Calculated properties

* Ca5SnS6 (C2/m), mobile holes (h⁺): r2SCAN+SOC Seebeck coefficient at 600 K (doping 1e+18 per cm³) 749 μV/K, Seebeck coefficient at 600 K (doping 1e+19 per cm³) 551 μV/K, Seebeck coefficient at 600 K (doping 1e+20 per cm³) 352 μV/K, Seebeck coefficient at 600 K (doping 1e+21 per cm³) 152 μV/K